monoclinic ReS8Sn2Zr (C2/m) | GGA-PBEsol | volume of the unit cell: 538.5 Å³ | number of formula units Z: 2
orthorhombic BaHfO6SrTi (Pmmm) | GGA-PBEsol | volume of the unit cell: 131.2 Å³ | number of atoms in the cell: 10
orthorhombic HHfNiP (Pnma) | GGA-PBE | cell volume (Z = 4): 179.0 Å³
orthorhombic Cd4PbTe5 (Imm2) | r²SCAN | cell volume V (Z = 2): 750.8 Å³
L12 NbZn3 (Pm-3m) | PET-OMat-S (machine-learned potential) | unit-cell volume: 61.26 Å³ | number of formula units Z: 1
tetragonal CdSSe4Zn4 (I-4m2) | PET-OMat-S (machine-learned potential) | unit cell volume (20 atoms): 481.0 Å³
tetragonal Ga6Ho (P4/nbm) | r²SCAN | conventional cell volume (14 atoms): 261.1 Å³
tetragonal Sc5Se4Si (I4/m) | HSE | unit cell volume (20 atoms): 405.5 Å³ | volume per atom: 20.28 Å³
rhombohedral PdSi4Ti (R-3m) | GGA-PBE | unit-cell volume (hexagonal axes): 290.9 Å³ | number of atoms in the cell: 18
tetragonal HfNb2Ru3 (P4/mmm) | r²SCAN | cell volume V (Z = 1): 96.70 Å³ | volume per atom: 16.12 Å³
trigonal Ag3O4P (P-3m1) | r²SCAN | cell volume (Z = 2): 221.0 Å³
cubic MgSe8V4 (F-43m) | r²SCAN | volume of the unit cell: 1117 Å³ | number of formula units Z: 4
Zr2IrSn (Pnma) | r²SCAN | unit cell volume (Z = 4): 341.0 Å³ | volume per atom: 21.31 Å³
orthorhombic FeMnNi3Pt3 (Pmmm) | PET-OMat-S (machine-learned potential) | volume of the conventional unit cell: 105.6 Å³ | number of formula units Z: 1
cubic Rh2Sm (Fd-3m) | vdW-DF-cx | cell volume: 423.4 Å³ | number of formula units Z: 8 | volume per atom: 17.64 Å³
tetragonal CuPt2Sc (P4/mmm) | WC | unit cell volume: 59.41 Å³ | number of formula units Z: 1 | volume per atom: 14.85 Å³
orthorhombic AgNaRb2Te4Ti (C222) | GGA-PBEsol | cell volume (Z = 2): 648.9 Å³
monoclinic Ga2SSeTe (Cc) | LDA | unit-cell volume: 517.7 Å³ | number of formula units Z: 4
tetragonal ordered InP0.75As0.25 (P-4m2) | GGA-PBE | volume of the conventional unit cell: 217.6 Å³ | number of atoms in the cell: 8
hexagonal Ga4SrZn (P6/mmm) | rMS-RPBEl | unit cell volume (6 atoms): 126.3 Å³ | volume per atom: 21.05 Å³
orthorhombic AlGaSe3 (Pmm2) | PET-OMAD-S (machine-learned potential) | unit-cell volume (10 atoms): 244.6 Å³
trigonal AsN5Sc6 (P31m) | r²SCAN | cell volume: 189.8 Å³ | number of atoms in the cell: 12
monoclinic ordered TiSe0.5S2.5 (Pm) | HSE06+D3 | conventional cell volume (8 atoms): 152.5 Å³ | volume per atom: 19.07 Å³
CdZn2S3 (P3m1) | GGA-PBEsol | unit cell volume (6 atoms): 127.7 Å³ | volume per atom: 21.28 Å³
monoclinic CO6Si2 (C2) | GGA-PBEsol | cell volume (Z = 2): 185.8 Å³ | volume per atom: 10.32 Å³
tetragonal AgHg2Te4Tl (I-42m) | r²SCAN | cell volume V: 566.3 Å³ | number of formula units Z: 2
monoclinic HfPtZn (P2_1/m) | GGA-PBEsol | volume of the unit cell (6 atoms): 100.1 Å³ | volume per atom: 16.69 Å³
tetragonal BrCl2Na7O2 (I4/mmm) | r²SCAN | unit cell volume: 463.2 Å³ | number of formula units Z: 2
MgZn3O4 (Cc) | GGA-PBE | unit cell volume: 394.9 Å³ | number of formula units Z: 4
tetragonal Cl4Cs2I2Sn (I4/mmm) | r²SCAN | volume of the unit cell: 662.3 Å³ | number of atoms in the cell: 18 | volume per atom: 36.79 Å³
La3Co2C3 (P21/c) | r²SCAN | cell volume V (Z = 4): 588.5 Å³ | volume per atom: 18.39 Å³
MgAu3 (Pmmn) | r²SCAN | volume of the conventional unit cell: 138.6 Å³ | number of atoms in the cell: 8 | volume per atom: 17.32 Å³